Crystal  Functional  Remark  Result  lab value
InAs0.5P0.5/In0.8125Ga0.1875As on InAs0.5P0.5(001)  HSE06+SOC  -  conduction band discontinuity ΔEc (positive if higher in In0.8125Ga0.1875As) -0.201 eV; valence band discontinuity ΔEv (positive if higher in InAs0.5P0.5) -0.210 eV; calculated energy gap of InAs0.5P0.5 0.814 eV; calculated energy gap of In0.8125Ga0.1875As 0.403 eV  -
AlxGa1−xSb (x = 0.25)/AlxGa1−xSb (x = 0.375), pseudomorphic on GaSb(001)  HSE06+SOC  -  conduction band discontinuity ΔEc (positive if higher in Al0.375Ga0.625Sb) 0.125 eV; valence band discontinuity ΔEv (positive if higher in Al0.25Ga0.75Sb) 0.053 eV; calculated energy gap of Al0.25Ga0.75Sb 0.880 eV; calculated energy gap of Al0.375Ga0.625Sb 1.058 eV  -
Al0.25Ga0.75As0.6875P0.3125/GaAs, pseudomorphic on AlAs(001)  HSE06+SOC  -  conduction band discontinuity ΔEc (positive if higher in GaAs) -0.324 eV; valence band discontinuity ΔEv (positive if higher in Al0.25Ga0.75As0.6875P0.3125) -0.228 eV; calculated energy gap of Al0.25Ga0.75As0.6875P0.3125 1.82 eV; calculated energy gap of GaAs 1.27 eV  -
GaAs1−xSbx (x = 0.5625)/GaSb, pseudomorphic on GaSb(110)  HSE06+SOC  -  conduction band discontinuity ΔEc (positive if higher in GaSb) 0.640 eV; valence band discontinuity ΔEv (positive if higher in GaAs0.4375Sb0.5625) -0.111 eV; calculated energy gap of GaAs0.4375Sb0.5625 0.064 eV; calculated energy gap of GaSb 0.593 eV  -
InP/InxAl1−xP (x = 0.875), pseudomorphic on InP(001)  HSE06+SOC  -  conduction band discontinuity ΔEc (positive if higher in In0.875Al0.125P) 0.167 eV; valence band discontinuity ΔEv (positive if higher in InP) 0.0215 eV; calculated energy gap of InP 1.38 eV; calculated energy gap of In0.875Al0.125P 1.57 eV  -
YxBi1−xScO3 (x = 0.5)/SrTiO3, pseudomorphic on BiAl0.75Y0.25O3(001)  a dielectric-dependent hybrid+SOC  this method failed a lab check: barrier for electrons  conduction band discontinuity ΔEc (positive if higher in SrTiO3) -1.721 eV  -
In0.375Ga0.625As0.5P0.5/AlxGa1−xAs (x = 0.4375), pseudomorphic on GaAs(110)  HSE06+SOC  -  conduction band discontinuity ΔEc (positive if higher in Al0.4375Ga0.5625As) 0.384 eV; valence band discontinuity ΔEv (positive if higher in In0.375Ga0.625As0.5P0.5) 0.098 eV; calculated energy gap of In0.375Ga0.625As0.5P0.5 1.439 eV; calculated energy gap of Al0.4375Ga0.5625As 1.921 eV  -
GaP/Al0.25Ga0.75P on GaP(001)  HSE06+SOC  -  conduction band discontinuity ΔEc (positive if higher in Al0.25Ga0.75P) -0.139 eV; valence band discontinuity ΔEv (positive if higher in GaP) 0.147 eV; calculated energy gap of GaP 2.22 eV; calculated energy gap of Al0.25Ga0.75P 2.23 eV  -
Si1−xGex (x = 0.5625)/Ge, pseudomorphic on Si0.375Ge0.625(110)  HSE06+SOC  -  conduction band discontinuity ΔEc (positive if higher in Ge) 0.060 eV; valence band discontinuity ΔEv (positive if higher in Si0.4375Ge0.5625) -0.442 eV; calculated energy gap of Si0.4375Ge0.5625 0.984 eV; calculated energy gap of Ge 0.602 eV  -
InAs/AlAs, pseudomorphic on In0.962Ga0.038P(001)  HSE06+SOC  -  conduction band discontinuity ΔEc (positive if higher in AlAs) 0.791 eV; valence band discontinuity ΔEv (positive if higher in InAs) 0.557 eV; calculated energy gap of InAs 0.317 eV; calculated energy gap of AlAs 1.67 eV  -
In0.5625Ga0.4375As0.625P0.375/InxGa1−xAs (x = 0.625), pseudomorphic on InP(001)  HSE06+SOC  -  conduction band discontinuity ΔEc (positive if higher in In0.625Ga0.375As) -0.231 eV; valence band discontinuity ΔEv (positive if higher in In0.5625Ga0.4375As0.625P0.375) -0.132 eV; calculated energy gap of In0.5625Ga0.4375As0.625P0.375 0.899 eV; calculated energy gap of In0.625Ga0.375As 0.536 eV  -
β-Al1.5Ga0.5O3/β-AlGaO3 on β-Al0.75Ga1.25O3(010)  a dielectric-dependent hybrid+SOC  -  conduction band discontinuity ΔEc (positive if higher in β-AlGaO3) -0.404 eV; calculated energy gap of β-Al1.5Ga0.5O3 6.861 eV; calculated energy gap of β-AlGaO3 6.336 eV  -
AlAs/AlxGa1−xAs (x = 0.5), pseudomorphic on AlAs(001)  HSE06+SOC  -  conduction band discontinuity ΔEc (positive if higher in Al0.5Ga0.5As) 0.254 eV; valence band discontinuity ΔEv (positive if higher in AlAs) -0.302 eV; calculated energy gap of AlAs 1.992 eV; calculated energy gap of Al0.5Ga0.5As 1.945 eV  -
ZnTe/CdSe, pseudomorphic on ZnTe(001)  HSE06+SOC  -  conduction band discontinuity ΔEc (positive if higher in CdSe) -1.377 eV; valence band discontinuity ΔEv (positive if higher in ZnTe) 0.770 eV; calculated energy gap of ZnTe 1.989 eV; calculated energy gap of CdSe 1.381 eV  the interface of CdSe with ZnTe (zincblende): valence band offset 0.64 eV (ZnTe's edge is the higher); the interface of ZnTe with CdSe: conduction band offset 1.35 eV (ZnTe's edge is the higher, film)
Al0.875Ga0.125N/Al0.125Ga0.875N on AlN(0001)  HSE06+SOC  -  conduction band discontinuity ΔEc (positive if higher in Al0.125Ga0.875N) -1.019 eV; calculated energy gap of Al0.875Ga0.125N 5.327 eV; calculated energy gap of Al0.125Ga0.875N 3.584 eV  -
ZnS1−xSex (x = 0.8125)/Ge, pseudomorphic on Ge(110)  HSE06+SOC  this method failed a lab check: barrier for electrons  conduction band discontinuity ΔEc (positive if higher in Ge) -0.026 eV  -
In0.1875Al0.0625Ga0.75N/GaN, pseudomorphic on GaN(10−10)  HSE06+SOC  -  conduction band discontinuity ΔEc (positive if higher in GaN) 0.389 eV; calculated energy gap of In0.1875Al0.0625Ga0.75N 2.707 eV; calculated energy gap of GaN 3.222 eV  -
GaAs1−xSbx (x = 0.5)/InxAl1−xAs (x = 0.5), pseudomorphic on InP(001)  HSE06+SOC  -  conduction band discontinuity ΔEc (positive if higher in In0.5Al0.5As) 0.0223 eV; valence band discontinuity ΔEv (positive if higher in GaAs0.5Sb0.5) 0.666 eV; calculated energy gap of GaAs0.5Sb0.5 0.741 eV; calculated energy gap of In0.5Al0.5As 1.43 eV  -
ZnxCd1−xTe (x = 0.3125)/Zn0.3125Cd0.5Mg0.1875Te, pseudomorphic on Zn0.375Cd0.625Te(001)  HSE06+SOC  -  conduction band discontinuity ΔEc (positive if higher in Zn0.3125Cd0.5Mg0.1875Te) 0.155 eV; valence band discontinuity ΔEv (positive if higher in Zn0.3125Cd0.6875Te) 0.148 eV; calculated energy gap of Zn0.3125Cd0.6875Te 1.40 eV; calculated energy gap of Zn0.3125Cd0.5Mg0.1875Te 1.71 eV  -
Si1−xSnx (x = 0.0625)/Si1−xGex (x = 0.15625), pseudomorphic on Si0.75Ge0.25(110)  HSE06+SOC  -  conduction band discontinuity ΔEc (positive if higher in Si0.84375Ge0.15625) 0.0591 eV; valence band discontinuity ΔEv (positive if higher in Si0.9375Sn0.0625) 0.0623 eV; calculated energy gap of Si0.9375Sn0.0625 0.932 eV; calculated energy gap of Si0.84375Ge0.15625 1.05 eV  -
Ge/ZnS0.125Se0.8125Te0.0625, pseudomorphic on Ge(110)  HSE06+SOC  this method failed a lab check: barrier for electrons  conduction band discontinuity ΔEc (positive if higher in ZnS0.125Se0.8125Te0.0625) 0.0357 eV  -
MgS1−xTex (x = 0.5)/MgS0.125Se0.3125Te0.5625, pseudomorphic on GaSb(001)  HSE06+SOC  -  conduction band discontinuity ΔEc (positive if higher in MgS0.125Se0.3125Te0.5625) -0.032 eV; valence band discontinuity ΔEv (positive if higher in MgS0.5Te0.5) -0.093 eV; calculated energy gap of MgS0.5Te0.5 2.958 eV; calculated energy gap of MgS0.125Se0.3125Te0.5625 2.833 eV  -
AlxGa1−xP (x = 0.125)/InxAl1−xP (x = 0.25), pseudomorphic on GaP(001)  HSE06+SOC  -  conduction band discontinuity ΔEc (positive if higher in In0.25Al0.75P) -0.438 eV; valence band discontinuity ΔEv (positive if higher in Al0.125Ga0.875P) 0.224 eV; calculated energy gap of Al0.125Ga0.875P 2.230 eV; calculated energy gap of In0.25Al0.75P 2.017 eV  -
AlAs1−xPx (x = 0.1875)/ZnxMg1−xS (x = 0.125), pseudomorphic on ZnS0.125Se0.875(110)  HSE06+SOC  this method failed a lab check: barrier for electrons  conduction band discontinuity ΔEc (positive if higher in Zn0.125Mg0.875S) 0.238 eV  -
LaAlxLu1−xO3 (x = 0.5)/PbZrO3, pseudomorphic on NdScO3(001)  a dielectric-dependent hybrid+SOC  this method failed a lab check: barrier for electrons  conduction band discontinuity ΔEc (positive if higher in PbZrO3) -2.34 eV  -
AlN/AlxGa1−xN (x = 0.25), pseudomorphic on AlN(0001)  HSE06+SOC  -  conduction band discontinuity ΔEc (positive if higher in Al0.25Ga0.75N) -1.143 eV; calculated energy gap of AlN 5.636 eV; calculated energy gap of Al0.25Ga0.75N 3.856 eV  -
InxAl1−xAs (x = 0.125)/InxGa1−xAs (x = 0.3125), pseudomorphic on InP(001)  HSE06+SOC  -  conduction band discontinuity ΔEc (positive if higher in In0.3125Ga0.6875As) -0.682 eV; valence band discontinuity ΔEv (positive if higher in In0.125Al0.875As) -0.408 eV; calculated energy gap of In0.125Al0.875As 1.679 eV; calculated energy gap of In0.3125Ga0.6875As 0.589 eV  -
GaSb/ZnxCd1−xSe (x = 0.1875), pseudomorphic on GaSb(110)  HSE06+SOC  this method failed a lab check: barrier for electrons  conduction band discontinuity ΔEc (positive if higher in Zn0.1875Cd0.8125Se) -0.666 eV  -
In0.4375Al0.3125Ga0.25As/Al0.125Ga0.875As0.1875Sb0.8125, pseudomorphic on In0.375Al0.625As(001)  HSE06+SOC  -  conduction band discontinuity ΔEc (positive if higher in Al0.125Ga0.875As0.1875Sb0.8125) 0.523 eV; valence band discontinuity ΔEv (positive if higher in In0.4375Al0.3125Ga0.25As) -0.878 eV; calculated energy gap of In0.4375Al0.3125Ga0.25As 1.18 eV; calculated energy gap of Al0.125Ga0.875As0.1875Sb0.8125 0.821 eV  -
β-Al0.25In0.25Ga1.5O3/β-(AlxGa1−x)2O3 (x = 0.125), pseudomorphic on β-Al0.25Ga1.75O3(010)  a dielectric-dependent hybrid+SOC  -  conduction band discontinuity ΔEc (positive if higher in β-Al0.25Ga1.75O3) 0.254 eV; calculated energy gap of β-Al0.25In0.25Ga1.5O3 5.039 eV; calculated energy gap of β-Al0.25Ga1.75O3 5.310 eV  -
InP/InAs0.8125P0.1875 on InAs0.4375P0.5625(001)  HSE06+SOC  -  conduction band discontinuity ΔEc (positive if higher in InAs0.8125P0.1875) -0.379 eV; valence band discontinuity ΔEv (positive if higher in InP) -0.346 eV; calculated energy gap of InP 1.224 eV; calculated energy gap of InAs0.8125P0.1875 0.499 eV  -
In0.75Ga0.25As0.8125P0.1875/InP, pseudomorphic on InP(110)  HSE06+SOC  -  conduction band discontinuity ΔEc (positive if higher in InP) 0.299 eV; valence band discontinuity ΔEv (positive if higher in In0.75Ga0.25As0.8125P0.1875) 0.440 eV; calculated energy gap of In0.75Ga0.25As0.8125P0.1875 0.646 eV; calculated energy gap of InP 1.384 eV  -